| formula | space group | case | method | remark | result |
|---|---|---|---|---|---|
| Nb4 Ta5 | I4/mmm, No. 139 | +3% uniaxial deformation along [001] | r2SCAN | - | lattice parameter along the a axis 9.812 angstrom; unit-cell parameter c 3.404 angstrom; density ρ 12.94 g/cm3; average nearest-neighbor distance 2.861 angstrom; shortest bond length from Nb to its first coordination sphere 2.846 angstrom; longest Nb–neighbour distance in the first coordination sphere 2.884 angstrom |
| Ge1 In1 Sr1 Zn2 | I4mm, No. 107 | - | r2SCAN | - | PDOS(EF) of strontium 4d orbitals per eV per atom of Sr 0.27; PDOS(EF) of zinc 3d orbitals per eV per atom of Zn 0.008; PDOS(EF) of indium 5s orbitals per eV per atom of In 0.024; PDOS(EF) of indium 5p orbitals per eV per atom of In 0.36; PDOS(EF) of germanium 4s orbitals per eV per atom of Ge 0.020; PDOS(EF) of germanium 4p orbitals per eV per atom of Ge 0.18 |
| YGa4Al | Pmma | - | r2SCAN | - | absorption cross section per particle volume (C_abs/V) for a small sphere immersed in water, 400 to 700 nm 7.0 μm²/μm³; absorption cross section per particle volume (C_abs/V) for a small sphere immersed in water, 700 to 1350 nm 2.0 μm²/μm³ |
| LiNbO3-type ZnTiO3 | R3c | O vacancy | r²SCAN with HSE06 band edges | - | zero-phonon energy for hole capture at a centre of charge 0 3.12 eV; Franck-Condon shift dFC for capture of a hole by a center of charge 0 1.21 eV; mean phonon energy of the q → q + 1 hole-capture transition with q = 0 43 meV; S (Huang–Rhys, lower bound) for h⁺ capture at q = 0 28.2; crossing-point barrier for nonradiative multiphonon hole capture by the center in charge state 0 0.75 eV; vertical emission energy for radiative hole capture by the 0 state 1.91 eV |
| Ge1 P4 Si1 Zn2 | I-4, No. 82 | - | PET-OMAD-S+D3(BJ) (machine-learned potential) | without LO-TO splitting | highest optical phonon frequency at Γ 480 cm-1 |
| Ba2FeRuO6 | Fm-3m | at 300 K | r²SCAN+U | - | frequency at which the normalised accumulated lattice thermal conductivity for 100 nm crystallites reaches 50% 104 cm-1; frequency at which the normalised accumulated lattice thermal conductivity for 100 nm crystallites reaches 90% 276 cm-1 |
| ZnTe(111)B/Se(10-10) heterostructure | - | - | r²SCAN+rVV10 with HSE06 band edges | - | VBO (ZnTe − Se) 0.862 eV; CBO (ZnTe − Se) 1.32 eV |
| Nb2 Pd9 Sb1 | P4/mmm, No. 123 | V_Pd[0] center (site 2 of 4), 24-atom host supercell, chemical potentials taken from the elemental phases | PBEsol | - | formation energy 2.4 eV |
| Co1 Mn2 Sn1 | F-43m, No. 216 | - | PBEsol | doubtful | calculated bandgap 0.0 eV |
| CsAg2VO4 | I-42m | - | r2SCAN | - | energy separation ΔE to the next valence band 0.41 eV |
| Cl6 Ga1 Sc1 Tl2 | R-3, No. 148 | - | r²SCAN+rVV10 | - | electron density-of-states effective mass 1.1 mₑ; NC (300 K) 3e+19 cm^-3; CB1–CB2 separation 0.26 eV; mh 1.3 mₑ; effective hole mass for density of states calculations 2.6 mₑ; valence-band effective DOS at room temperature 1e+20 cm^-3 |
| Ca1 O6 Sc2 Ti1 | R3, No. 146 | Al_Ti center | r²SCAN with HSE06 band edges | further charges may be stable | free-to-bound emission linewidth at room temperature (electron capture in charge state 0) 0.75 eV |
| MnGaPa2O8 | C2/m | - | r²SCAN shifted to the HSE06 gap | - | photon energy hν at the 1 per micron onset of direct absorption 3.68 eV; calculated absorption edge offset above Eg 0.28 eV; photon energy hν at the 10 per micron onset of direct absorption 4.79 eV; α_direct at λ = 589 nm 0.00 per μm; maximum theoretical PV efficiency for a 0.5-micrometer-thick absorber (direct absorption only) 0.7 % |
| Pb(111) contact on MnPS3(001) | - | - | r²SCAN+rVV10 with HSE06 band edges | this method failed a lab check: a barrier's change between two metals on one substrate | n-type Schottky barrier height 0.509 eV; p-type Schottky barrier height 2.48 eV |
| Ni3 Pt1 (11-20) surface | R-3m, No. 166 | 7.8 Å thick film | PBEsol | - | surface energy σ 2.4 J m-2 |
| Br6 Hg1 Pu1 | C2/m, No. 12 | - | r²SCAN+rVV10 | - | conduction-band effective mass at 5° from [10−1] 3.1 mₑ; conduction-band effective mass at 5° from [101] 5.8 mₑ |
| Zn3CdS4 | P63mc | - | PBEsol | - | volume 20 A^3/atom |
| Sc3Te | P21/m | - | r2SCAN | - | mean Sc Bader volume 20.0 Å^3; mean Te Bader volume 37.5 Å^3 |
| Mg4 O16 S1 Te3 | P-43m, No. 215 | - | HSE06 | - | median photon energy hν for optical transitions 11.75 eV |
| Ag1 Br5 Mn1 Rb2 | Cmc21, No. 36 | - | r²SCAN+U+rVV10 | - | convex hull distance ΔE_hull 29 meV atom⁻¹; density ρ 4.36 g/cm3 |
| CuGa2(SeO3)4 | P21/c | - | r²SCAN+rVV10 shifted to the HSE06 gap | - | photon energy hν at the 1 per micron onset of direct absorption 4.18 eV; calculated absorption edge offset above Eg 0.18 eV; photon energy hν at the 10 per micron onset of direct absorption 6.51 eV; α_direct at λ = 589 nm 0.00 per μm; maximum theoretical PV efficiency for a 0.5-micrometer-thick absorber (direct absorption only) 0.0 % |
| As2 Ce1 Sr1 | P63/mmc, No. 194 | - | r²SCAN+rVV10 | - | average partial charge on strontium by Bader partitioning 1.42 e; average partial charge on cerium by Bader partitioning 1.66 e; average partial charge on arsenic by Bader partitioning -1.54 e |
| F8 Mo1 V1 | P-1, No. 2 | - | r²SCAN+U+rVV10 | - | formation enthalpy -2.8 eV per atom |
| Mg8 Pd2 Si1 | C2/m, No. 12 | - | r2SCAN | - | Drude plasma frequency 5.11 eV; Fermi velocity vF (rms) 7.78 ×10⁵ m/s; bulk resistivity × electron mean free path 15.3 ×10⁻¹⁶ Ω m²; lowest plasma frequency ωp 4.49 eV; Drude plasma energy (maximum over directions) 5.81 eV; resistivity–mean free path product along the best axis 11.9 ×10⁻¹⁶ Ω m² |